Calculated properties

crystal, space group, method, computed energy band gap [eV]
Cs3GaGe2O7, C2/c, hybrid DFT (HSE06), 4.99
Ba2GdAg5Se6, C2/m, hybrid DFT (HSE06), 1.92